Simulation summary

According to DFT-r2SCAN, Ba4Cu3Ge20 [Pm-3n] has a shear modulus of 32.9 GPa, a Young's modulus of 84.4 GPa, a Poisson ratio of 0.28, a density of 5.97 g/cm³, a hydrostatic bulk modulus of 64.9 GPa and a universal anisotropy index of 0.23.
According to r2SCAN+rVV10, Cs$_2$InAlF$_6$ [Fm$\bar{3}$m] has a shear modulus of 17 GPa and a Young's modulus of 46 GPa.